Task: estimate the r²SCAN+rVV10 result for Zn₂SrBa₂Ge₂ (space group R3̄m, no. 166).
Answer: formation enthalpy -0.5 eV per atom

Q: What does r2SCAN meta-GGA give for In₈NiCa₂ (space group P4/mmm, no. 123)?
A: The formation enthalpy is -0.4 eV per atom.

Q: What does DFT (PBEsol) give for Bi₃AsSe₃ (space group P2₁/m, no. 11)?
A: The formation enthalpy is -0.2 eV per atom.

Task: estimate the HSE06 hybrid DFT result for FeCaSrBaO₆ (space group P4/nmm, no. 129) (remark: doubtful: it includes the strain energy of another functional's geometry).
Answer: formation enthalpy -2.0 eV per atom

Task: estimate the r2SCAN meta-GGA result for AuLaO₃ (space group C2/m, no. 12).
Answer: formation enthalpy -2.1 eV per atom

Q: What does MACE-MPA-0 (machine-learned potential) give for ordered Cs₀.₅Rb₀.₅AuO₂ (space group Amm2, no. 38)?
A: The formation enthalpy is -0.9 eV per atom.

Task: estimate the r2SCAN meta-GGA result for Be₄ZnS₅ (space group P2₁, no. 4).
Answer: formation enthalpy -1.2 eV per atom

Q: What does r2SCAN meta-GGA give for NbZrBaSe₅ (space group P1̄, no. 2)?
A: The formation enthalpy is -1.5 eV per atom.

Q: What does r2SCAN meta-GGA give for Ga3O3(AsO4) (space group R3m)?
A: The formation enthalpy is -1.8 eV per atom.

Q: What does r²SCAN+SOC give for mercury difluoride (space group Pnma, no. 62)?
A: The formation enthalpy is -1.6 eV per atom.
When HgF2 (Fm-3m) is measured, the formation enthalpy is -405 kJ/mol (298 K).

Q: What does DFT (PBEsol) give for Zn₂RuSc₂ (space group I4/mmm, no. 139)?
A: The formation enthalpy is -0.4 eV per atom.

Q: What does r2SCAN meta-GGA give for Au₆Pd₂Cr (space group C2/m, no. 12)?
A: The formation enthalpy is -0.1 eV per atom.

Task: estimate the r2SCAN meta-GGA result for Ga₄Au₇Ca₃ (space group C2/m, no. 12).
Answer: formation enthalpy -0.6 eV per atom

Q: What does r2SCAN meta-GGA give for PtLaCa (space group P4/mmm, no. 123)?
A: The formation enthalpy is -0.9 eV per atom.

Task: estimate the r²SCAN+rVV10 result for AlCuIBr₃ (space group P1, no. 1).
Answer: formation enthalpy -0.9 eV per atom

Task: estimate the r2SCAN meta-GGA result for Zn₆STe₅ (space group P3m1, no. 156).
Answer: formation enthalpy -0.6 eV per atom

Q: What does r2SCAN meta-GGA give for Pa₂GeO₆ (space group P1̄, no. 2)?
A: The formation enthalpy is -3.2 eV per atom.

Q: What does r2SCAN meta-GGA give for Ga₂Ru₂YLa (space group P3̄m1, no. 164)?
A: The formation enthalpy is -0.5 eV per atom.

Q: What does r²SCAN+rVV10 give for dilanthanum trisulfide (space group I4̄2d, no. 122)?
A: The formation enthalpy is -2.5 eV per atom.
Experimentally, La2S3 (phase not stated) has a formation enthalpy of -1222.3 kJ/mol, or -2.5337 eV/atom (298 K).

Task: estimate the DFT (PBEsol) result for PbLi₂GeTe₄ (space group I4̄2m, no. 121).
Answer: formation enthalpy -0.4 eV per atom

Q: What does DFT (PBEsol) give for ordered Sc₀.₈In₀.₂N (space group I4/m, no. 87)?
A: The formation enthalpy is -1.6 eV per atom.

Q: What does DFT (PBEsol) give for ordered In₁.₅Al₁.₅NAs₂ (space group P3m1, no. 156)?
A: The formation enthalpy is -0.1 eV per atom.

Task: estimate the r2SCAN meta-GGA result for Ru₂Mg₃La₂ (space group C2/m, no. 12).
Answer: formation enthalpy -0.2 eV per atom

Q: What does r2SCAN meta-GGA give for Zn3TeO6 (space group P21/c)?
A: The formation enthalpy is -1.4 eV per atom.

Q: What does HSE06 hybrid DFT give for YSAG (yttrium scandium aluminium garnet)?
A: The formation enthalpy is -3.6 eV per atom.

Q: What does r²SCAN+U give for Ba8FeNb6O24 (space group C2/m)?
A: The formation enthalpy is -3.2 eV per atom.

Q: What does rMS-RPBEl give for calcium ferrite-type strontium indium oxide (remark: doubtful: it includes the strain energy of another functional's geometry)?
A: The formation enthalpy is -1.8 eV per atom.

Q: What does r²SCAN+U give for NiTeO4 (space group P2/c)?
A: The formation enthalpy is -1.2 eV per atom.

Task: estimate the r²SCAN+U result for MoGaZn₂O₅ (space group P3m1, no. 156).
Answer: formation enthalpy -1.9 eV per atom

Task: estimate the r²SCAN+U result for Ca2AlWO6 (space group P21/c).
Answer: formation enthalpy -3.0 eV per atom

Q: What does PBEsol+D3(BJ) give for Mg₄CsP₂As (space group P4/mmm, no. 123)?
A: The formation enthalpy is -0.7 eV per atom.

Task: estimate the SevenNet-0 (machine-learned potential) result for magnesium metasilicate post-perovskite.
Answer: formation enthalpy -2.6 eV per atom
Experimentally, MgSiO3 (I) has a formation enthalpy of -1548.9 kJ/mol, or -3.2107 eV/atom (298.15 K, HF solution calorimetry).